compound & space group & functional & result \\
\hline
hexagonal WK6P4 & P6_3mc, #186 & r2SCAN+rVV10 & nearest neighbours (W–P) 2.30 Å; nearest neighbours (K–P) 3.22 Å \\
orthorhombic Zn2PtHf & Cmcm, #63 & r2SCAN meta-GGA & quadrupole coupling size (Zn) 9.12 MHz; highest NQR line (Zn) 2.52 MHz \\
cubic InYb3C & Pm-3m, #221 & r2SCAN meta-GGA & absorption of a small sphere in water (400 to 700 nm) 16 μm²/μm³; absorption of a small sphere in water (700 to 1350 nm) 12 μm²/μm³ \\
tetragonal Co5Mn2GeB2 & P4/mbm, #127 & r2SCAN+SOC & orbital moments (spins along c, Ge) 0.003 μB; orbital moments (spins along a, Ge) 0.001 μB \\